{"compound": "MnAgO2", "space_group": "Cmcm", "method": "r2SCAN+U", "conventional cell volume [Å³]": 201.9, "number of formula units Z": 4}
{"compound": "Au4Pd3Ti", "space_group": "Immm", "method": "DFT (r2SCAN)", "conventional cell volume (Z = 2) [Å³]": 259.0}
{"compound": "Fr2PdH6", "space_group": "Fm-3m", "method": "PET-MAD-S 1.6 (machine-learned potential)", "conventional cell volume (36 atoms) [Å³]": 851.7, "volume per atom [Å³]": 23.66}
{"compound": "Al4NiPt2Ru", "space_group": "Cmmm", "method": "DFT-PBEsol", "conventional cell volume (16 atoms) [Å³]": 213.2}
{"compound": "uranium trioxide", "space_group": "P212121", "method": "DFT-PBEsol", "conventional cell volume [Å³]": 211.0, "number of formula units Z": 4, "volume per atom [Å³]": 13.19}
{"compound": "Al4NiCo5Mo2", "space_group": "I4/mmm", "method": "DFT (r2SCAN)", "conventional cell volume [Å³]": 282.6, "number of formula units Z": 2, "volume per atom [Å³]": 11.77}
{"compound": "CuAu4Al3", "space_group": "I4/mmm", "method": "DFT (r2SCAN)", "conventional cell volume (16 atoms) [Å³]": 249.0}
{"compound": "Ru3Sc3SiAs2", "space_group": "P-62m", "method": "DFT (r2SCAN)", "conventional cell volume (9 atoms) [Å³]": 142.4}
{"compound": "B2NAs", "space_group": "P-4m2", "method": "optPBE-vdW", "conventional cell volume (4 atoms) [Å³]": 39.25}
{"compound": "Ru5MnSi4", "space_group": "P4/mmm", "method": "PET-OMat-S (machine-learned potential)", "remark": "not the ground state", "conventional cell volume (Z = 1) [Å³]": 128.1}
{"compound": "VWC2", "space_group": "P31m", "method": "r2SCAN+SOC", "conventional cell volume (Z = 3) [Å³]": 125.7}
{"compound": "PtRb2Cl4F2", "space_group": "I4/mmm", "method": "r2SCAN+rVV10", "conventional cell volume [Å³]": 432.0, "number of atoms in the cell": 18}
{"compound": "LuThAsS", "space_group": "R3m", "method": "DFT (r2SCAN)", "conventional cell volume (hexagonal axes, 12 atoms) [Å³]": 277.9}
{"compound": "Sr6LiMgIn4", "space_group": "C2/m", "method": "DFT (r2SCAN)", "conventional cell volume (24 atoms) [Å³]": 824.4}
{"compound": "Al9Re8Ge7", "space_group": "P4mm", "method": "DFT (r2SCAN)", "conventional cell volume [Å³]": 343.2, "number of formula units Z": 1}
{"compound": "Al5NbTi2", "space_group": "Pmmm", "method": "DFT (LDA)", "conventional cell volume (8 atoms) [Å³]": 122.7, "volume per atom [Å³]": 15.34}
{"compound": "MnCs2F5", "space_group": "P4/mmm", "method": "r2SCAN+U", "conventional cell volume (Z = 1) [Å³]": 173.8}
{"compound": "MnN2Se2", "space_group": "P-3m1", "method": "vdW-DF-cx", "conventional cell volume (Z = 1) [Å³]": 104.8}
{"compound": "NaSb", "space_group": "P21/c", "method": "DFT (r2SCAN)", "conventional cell volume [Å³]": 477.2, "number of atoms in the cell": 16}
{"compound": "TiSSe", "space_group": "Pnma", "method": "DFT-PBEsol", "conventional cell volume (12 atoms) [Å³]": 239.4}
{"compound": "Ba2PCl", "space_group": "R-3m", "method": "HSEsol", "conventional cell volume (hexagonal axes, Z = 3) [Å³]": 411.5, "volume per atom [Å³]": 34.29}
{"compound": "MoW2C3", "space_group": "R32", "method": "PET-MAD-S 1.6 (machine-learned potential)", "conventional cell volume (hexagonal axes, Z = 3) [Å³]": 188.7}
{"compound": "hexagonal cadmium telluride", "method": "r2SCANh+SOC", "conventional cell volume (Z = 2) [Å³]": 140.3}
{"compound": "SnThTl2Te4", "space_group": "C2/m", "method": "r2SCAN+rVV10", "conventional cell volume (Z = 2) [Å³]": 572.3}
{"compound": "Cr3Cu2O7", "space_group": "P21/m", "method": "PBE+U", "conventional cell volume (24 atoms) [Å³]": 264.5, "volume per atom [Å³]": 11.02}
{"compound": "Pb5SnS4Se2", "space_group": "P-3m1", "method": "PET-OMat-S (machine-learned potential)", "conventional cell volume (12 atoms) [Å³]": 331.7}
{"compound": "Ru3Si", "space_group": "Pmma", "method": "DFT (r2SCAN)", "conventional cell volume [Å³]": 208.0, "number of formula units Z": 4}
{"compound": "MgZr3Ti2", "space_group": "P4/mmm", "method": "DFT (LDA)", "conventional cell volume [Å³]": 118.8, "number of atoms in the cell": 6}
{"compound": "GaInN2", "space_group": "P3m1", "method": "DFT (LDA)", "conventional cell volume [Å³]": 52.67, "number of formula units Z": 1}
{"compound": "InCu2BSe4", "space_group": "I-4", "method": "DFT-PBEsol", "conventional cell volume [Å³]": 322.0, "number of formula units Z": 2}
{"compound": "CuCo2", "space_group": "P-3m1", "method": "EAM (force field)", "conventional cell volume (Z = 1) [Å³]": 34.07}
{"compound": "P2Se5", "space_group": "P21/c", "method": "HSE06+D3", "conventional cell volume [Å³]": 693.0, "number of formula units Z": 4}